Calculated properties

compound; theory; hole mass in the lightest direction [mₑ]; hole mass in the heaviest direction [mₑ]; distance from the holes' edge to the other spin's [eV]; holes' distance to the next band at their edge [eV]
orthorhombic TmCrO3; r²SCAN+U+rVV10; 3.36; 4.03; 0.00; 0.22